At the r²SCAN+rVV10 level, triclinic BiSe2 (bismuth diselenide) (P1, triclinic) shows a cell volume V (Z = 2) of 182.8 Å³ and a volume per atom of 30.46 Å³.
At the PBE level, orthorhombic FeCoPtNi (Pmmm, orthorhombic) shows a cell volume V of 49.83 Å³ and a number of atoms in the cell of 4.
According to EAM (force field), monoclinic Au3Ag (C2/m, monoclinic) has a cell volume V (8 atoms) of 134.6 Å³.
According to r²SCAN, tetragonal Tl2Sb (I4/mcm, tetragonal) has a cell volume V of 385.7 Å³, a number of atoms in the cell of 12 and a volume per atom of 32.14 Å³.
According to PBEsol+D3(BJ), rhombohedral B6P (boron subphosphide) (R-3m, rhombohedral) has a cell volume V (hexagonal axes) of 357.8 Å³ and a number of atoms in the cell of 42.
At the r²SCAN level, tetragonal Rb2MgSiTe4 (I-42m, tetragonal) shows a cell volume V of 568.5 Å³, a number of atoms in the cell of 16 and a volume per atom of 35.53 Å³.
At the PBEsol level, FrPtH2 (Cmcm) shows a cell volume V (Z = 4) of 359.9 Å³.
According to PBEsol, orthorhombic Zr2NiSi3 (Fmmm, orthorhombic) has a cell volume V of 747.0 Å³ and a number of atoms in the cell of 48.
According to MACE-MPA-0 (machine-learned potential), monoclinic KTlO (C2/m, monoclinic) has a cell volume V of 292.4 Å³ and a number of atoms in the cell of 12.
At the PBEsol level, cubic RuO4 (ruthenium tetroxide) (I-43m, cubic) shows a cell volume V of 196.5 Å³ and a number of formula units Z of 2.
At the MACE-MPA-0 (machine-learned potential) level, cubic perovskite potassium iron(II) fluoride (remark: not the ground state) shows a cell volume V of 74.82 Å³, a number of formula units Z of 1 and a volume per atom of 14.96 Å³.
According to PBEsol, tetragonal BaAg3In (I4mm, tetragonal) has a cell volume V (Z = 2) of 251.8 Å³.
According to r²SCAN, Pt3GaB (R32) has a cell volume V (hexagonal axes, 30 atoms) of 439.8 Å³.
At the r²SCAN level, Ni9AlSn2 (P4/mmm) shows a cell volume V of 144.4 Å³, a number of atoms in the cell of 12 and a volume per atom of 12.03 Å³.
At the r²SCAN+D4 level, monoclinic AuSe (gold monoselenide) (P21/c, monoclinic) shows a cell volume V of 180.7 Å³ and a number of atoms in the cell of 8.
At the PBEsol level, tetragonal CoNiAs (P4/nmm, tetragonal) shows a cell volume V of 72.00 Å³, a number of formula units Z of 2 and a volume per atom of 12.00 Å³.
According to LDA, tetragonal VCr2 (I4/mmm, tetragonal) has a cell volume V of 68.00 Å³ and a number of atoms in the cell of 6.
At the r²SCAN level, monoclinic Mg2Ag3Sn (P2/m, monoclinic) shows a cell volume V of 228.6 Å³ and a number of formula units Z of 2.
At the PBEsol level, orthorhombic TiGeO4 (Cmmm, orthorhombic) shows a cell volume V (Z = 2) of 118.6 Å³.
At the vdW-DF-cx level, orthorhombic Ba2YInTe5 (Cmc21, orthorhombic) shows a cell volume V of 1265 Å³, a number of formula units Z of 4 and a volume per atom of 35.15 Å³.
According to LDA, orthorhombic TiMnCoPt (Pmmm, orthorhombic) (remark: doubtful) has a cell volume V (Z = 1) of 49.37 Å³.
At the HSE06 level, monoclinic GaAl3N4 (Pm, monoclinic) shows a cell volume V of 85.04 Å³ and a number of atoms in the cell of 8.
According to r²SCAN, tetragonal MgCoPd6 (P4/mmm, tetragonal) has a cell volume V (8 atoms) of 117.6 Å³ and a volume per atom of 14.70 Å³.
At the PET-OMAD-S (machine-learned potential) level, hexagonal Rh3Cu (P-6m2, hexagonal) shows a cell volume V of 52.30 Å³ and a number of formula units Z of 1.
According to r²SCAN, tetragonal Y4Fe3Al16 (P4/mmm, tetragonal) has a cell volume V (Z = 1) of 409.2 Å³ and a volume per atom of 17.79 Å³.
According to MACE-MPA-0 (machine-learned potential), orthorhombic In3Al2P5 (Imm2, orthorhombic) has a cell volume V of 481.7 Å³ and a number of atoms in the cell of 20.
At the PET-OMat-S (machine-learned potential) level, orthorhombic Si3Ge5 (Pmm2, orthorhombic) shows a cell volume V of 179.1 Å³ and a number of formula units Z of 1.
According to r²SCAN, monoclinic AlGa3N3Sb (Cm, monoclinic) has a cell volume V of 267.7 Å³ and a number of atoms in the cell of 16.
At the HSE06 level, K2PdH6 (Fm-3m) shows a cell volume V (Z = 4) of 549.9 Å³.
At the HSE12s level, hexagonal W2AlC (P63/mmc, hexagonal) shows a cell volume V (Z = 2) of 104.4 Å³ and a volume per atom of 13.05 Å³.
According to PET-OMAD-S (machine-learned potential), rhombohedral Cr2VWMn4 (R-3m, rhombohedral) has a cell volume V (hexagonal axes, Z = 3) of 276.7 Å³ and a volume per atom of 11.53 Å³.
At the GFN1-xTB (tight binding) level, monoclinic Ga2PAs (P21/m, monoclinic) shows a cell volume V (8 atoms) of 195.5 Å³.